First-principles data

CaSc7Hf16N16 (space group Fmmm) was studied in r2SCAN, where its magnetic moment equals 0.0 μB/atom.
MgAu3Zn2 (space group No. 65) was studied in r2SCAN, where its ⟨q_Bader⟩(Mg) equals 1.64 e, its ⟨q_Bader⟩(Au) equals -0.93 e and its ⟨q_Bader⟩(Zn) equals 0.58 e.